Simulation summary

* β-PbO (Pbcm): r²SCAN+rVV10 E_form -1.27 eV per atom; vs experiment: formation enthalpy = -217.3 kJ/mol, or -1.126 eV/atom (massicot (yellow), 298.15 K)
* NaCrNpO6 (C2/c): r2SCAN E_form -2.35 eV per atom
* Cd3BeSe2Te2 (Fmm2, #42): r²SCAN+D3(BJ)-ATM E_form -0.62 eV per atom
* Al3Ru4Nb (P4/mmm, #123): OFR2 E_form -0.67 eV per atom
* InAgZr6 (Pm-3, #200): vdW-DF-cx E_form -0.17 eV per atom
* MnP-type CrAs: revPBE E_form -0.18 eV per atom
* Sc3InS6 (R3): HSE06 E_form -1.74 eV per atom
* LiH2PO2 (C2/m, #12): r²SCAN+rVV10 E_form -1.49 eV per atom
* Cs3YTh2Se6 (C2/m): r²SCAN+rVV10 E_form -1.86 eV per atom
* In2Zn9Y3 (Immm, #71): r2SCAN E_form -0.39 eV per atom
* Al11ZnTi4 (P4mm, #99): r2SCAN E_form -0.42 eV per atom
* Ag2Rh4HfSi (P4/mmm, #123): PBEsol E_form -0.40 eV per atom